First-principles data

compound	symmetry	system	method	remark	formation energy with Fermi level in mid gap [eV]
BaSr2O3	Immm	O vacancy, site 2d at 0.5 0 0.5, in the growth that favours it most	r2SCAN with HSE06 band edges	further charges may be stable	-0.55
Ca2Bi2Se5	P-3m1	Ca vacancy, in the growth that favours it most	r2SCAN+rVV10 with HSE06 band edges	-	-0.08
Ba2P2TeO9	P-1	Cl on O's site, site 2i at 0.04 0.71 0.35, in the growth that favours it most	r2SCAN with HSE06 band edges	further charges may be stable	2.03
Bi2P4O13	C2/c	F on O's site, site 8f at 0.11 0.49 0.39, in the growth that favours it most	r2SCAN with HSE06 band edges	further charges may be stable	0.36